DFT results

CaRh₂Zn₄ (space group P4₂/mnm) by r2SCAN → mean Bader basin volume V_Bader of Ca 13.4 Å3, mean Bader basin volume V_Bader of Rh 22.4 Å3, mean Bader basin volume V_Bader of Zn 14.2 Å3
Sr3Ta6Si4O26 (space group P-62m), Fe on Ta's site, in the growth that favours it most by r²SCAN with HSE06 band edges (remark: further charges may be stable) → formation energy with the Fermi level at midgap 1.47 eV
Tl2H2I3Br (space group Fmm2) by PET-MAD-S 1.6 (machine-learned potential) (remark: without LO-TO splitting) → highest phonon wavenumber at q = 0 (without LO–TO splitting) 1296 cm^-1
AsSeY (space group Pnma) by r2SCAN (remark: metallic, and in good metals electrons carry most of the heat) → bulk/shear modulus ratio 1.51, longitudinal acoustic velocity 4.98 km/s, transverse acoustic velocity 2.95 km/s, average speed of sound 3.27 km/s, θD 345 K, minimum phonon thermal conductivity 0.76 W/(m·K)
CuGe2O5 (space group I4/mcm) by r2SCAN → mass density 5.35 g cm⁻³, energy relative to the most stable decomposition products 178 meV/atom, cohesion energy 4.61 eV per atom
CoMnNi₂Pd₂ (space group P2/m) by r2SCAN → total magnetic moment per atom 1.30 μ_B/atom
Cs₂O₆SrTe₂ (space group R3̄m) by HSE06 → computed smallest direct band-gap energy Eg,dir 4.96 eV, computed band gap including spin-orbit coupling 4.83 eV, computed minimum vertical band gap in the presence of SOC 4.96 eV
S₃SnTi (space group Pnma), n-type conduction by HSE06 with spin–orbit coupling → S (900 K, doping 1e+18 cm⁻³) -75 μV/K, S (900 K, doping 1e+19 cm⁻³) -500 μV/K, S (900 K, doping 1e+20 cm⁻³) -348 μV/K, S (900 K, doping 1e+21 cm⁻³) -164 μV/K
NiYZr₂ (space group P4mm) by r2SCAN → stiffness coefficient c11 165 GPa, stiffness coefficient c12 36.5 GPa, stiffness coefficient c13 58.2 GPa, stiffness coefficient c33 115 GPa, stiffness coefficient c44 37.0 GPa, stiffness coefficient c66 23.2 GPa
B₂CPt₂Th (space group I4/mmm) by r2SCAN → thorium electric field gradient (Vzz) 4.02 ×10²¹ V/m², ηQ(Th) 0.00, size of the Th NMR quadrupolar coupling CQ 302 MHz, highest pure quadrupole resonance frequency of thorium 90.7 MHz, boron electric field gradient (Vzz) -1.73 ×10²¹ V/m², ηQ(B) 0.00
Ba₁₀O₃₁Ru₆ (space group P31m) by HSE06 → computed electronic band gap 1.17 eV
3C-Ag(100)/orthorhombic SrZnO₂(100) stack, coincidence cell 4 by r²SCAN+rVV10 → shortest interatomic distance across the interface 2.38 Å, interface dipole Δ 0.491 eV
Ge₃LaRh (space group I4mm) by r2SCAN → total magnetic moment per atom 0.00 μ_B/atom
P₂SbSe₆Tl (space group P2₁), Tl vacancy (V_Tl), under the most favorable growth conditions for the defect by r²SCAN+rVV10 with HSE06 band edges (remark: further charges may be stable) → ΔEf(q = -1) with the Fermi energy at the VBM 1.09 eV
In₂O₅Sn (space group Cmcm), Sn vacancy (V_Sn), under the most favorable growth conditions for the defect by r²SCAN with HSE06 band edges → ΔEf(q = +3) with the Fermi energy at the VBM 3.92 eV, ΔEf(q = +1) with the Fermi energy at the VBM 5.00 eV, ΔEf(q = 0) with the Fermi energy at the VBM 6.10 eV, ΔEf(q = -1) with the Fermi energy at the VBM 7.60 eV, ΔEf(q = -2) with the Fermi energy at the VBM 10.56 eV
FrO₈ (space group Immm) by HSE06 → computed smallest direct band-gap energy Eg,dir 1.74 eV, computed band gap including spin-orbit coupling 1.04 eV
Be₂Ni₃Si₂(112̄0) (space group R3̄m), ISPIN = 1 by r2SCAN → surface energy per unit area 1.88 J m⁻²
O₆Sb₂U (space group C2/m) by r²SCAN with spin–orbit coupling (remark: The undoped crystal's own electrons and holes change the coefficient by 10 μV/K or more up to 10¹⁸ per cm³ at 900 K, and the second set's often at heavier doping and lower temperature too. Those values hang on the gap, and on giving electrons and holes the same relaxation time. r2SCAN usually makes a gap too narrow. HSE06 gives these bands a gap of 2.43 eV) → S (undoped, highest-σ direction, 900 K) 711 μV/K, 900 K undoped thermopower along the axis of second-highest σ 664 μV/K, intrinsic Seebeck coefficient along the least conductive principal axis at 900 K 724 μV/K
GeO₁₆Zr₇ (space group P1) by r2SCAN → mass density 5.78 g cm⁻³, energy relative to the most stable decomposition products 46 meV/atom, cohesion energy 7.18 eV per atom
Fe₂Sc₂Zr₃ (space group C2/m) by r2SCAN → shear elastic modulus 36.2 GPa, tensile modulus 95.2 GPa, Poisson ratio 0.32, mass density 5.68 g cm⁻³, bulk modulus −V(∂P/∂V) 86.0 GPa, universal anisotropy factor AU 0.30
AsGa₄NP₂ (space group R3m) by PBEsol → minimum optical phonon frequency ω_min at the Γ point (imaginary modes negative) 55.04 cm^-1
ordered Cs₀.₆Li₀.₄Cl (space group Imm2), constrained to the Cs₃Li₂Br₅ lattice by r2SCAN → direction-averaged optical dielectric constant 2.395, orientationally averaged refractive index in the long-wavelength limit 1.548
corundum-type Mg₄O₉Ta₂ by PBE0 → computed smallest direct band-gap energy Eg,dir 6.79 eV
Cs3RbTlAl3S8 (space group Cc) by HSE06 → computed smallest direct band-gap energy Eg,dir 2.76 eV, computed band gap including spin-orbit coupling 2.75 eV
CGa₂NSc₆ (space group Fm3̄m) by r2SCAN → stiffness coefficient c11 251 GPa, stiffness coefficient c12 44.2 GPa, stiffness coefficient c44 89.2 GPa
orthorhombic CaCl₂(010) covered by tetragonal Ca₄Sb₂O(001) by r²SCAN+rVV10 with HSE06 band edges → band offset VBM(Ca₄Sb₂O) − VBM(CaCl₂) 4.09 eV, band offset CBM(Ca₄Sb₂O) − CBM(CaCl₂) -1.59 eV
Ca₂O₃Zn (space group Cmc2₁) by r2SCAN → Ca a-axis RMS displacement at 298 K 0.088 Å, square root of the b-axis mean-square displacement of Ca at 298 K 0.094 Å, rms vibrational amplitude of calcium in the c direction at 298 K 0.079 Å, Zn a-axis RMS displacement at 298 K 0.090 Å, square root of the b-axis mean-square displacement of Zn at 298 K 0.084 Å, rms vibrational amplitude of zinc in the c direction at 298 K 0.090 Å
Lu2Ni4InSi3 (space group P-4m2) by SevenNet-l3i5 (machine-learned potential) (remark: without LO-TO splitting) → highest phonon wavenumber at q = 0 (without LO–TO splitting) 398 cm^-1
AlBaN₅O₃Si₄ (space group Cmc2₁), at a temperature of 600 K by r2SCAN → lattice contribution to the thermal conductivity parallel to a 2.9 W/(m·K), phonon thermal conductivity along b 1.6 W/(m·K), lattice thermal conductivity along [001] 2.0 W/(m·K)
Co₂CuNi₄ (space group R3̄m) by Meep, on r²SCAN → WGP extinction ratio at 365 nm 26.1 dB, wire-grid polarizer transmittance at 365 nm 71 %
C₁₆H₁₅ClN₂O₂S (space group P1̄) by r²SCAN+rVV10 → energy offset between the first and second valence bands 0.00 eV
hexagonal LiPd(101̄0)/orthorhombic CoB(210) stack by r²SCAN+rVV10 → work per unit area to separate the interface into two free surfaces 3.33 J m⁻², shortest interatomic distance across the interface 2.02 Å, work function difference (LiPd minus CoB) -0.89 eV